Calculated properties

Ru3Zn2Ge [P2/m]; SevenNet-l3i5 (machine-learned potential); cell volume: 84.80 Å³; number of atoms in the cell: 6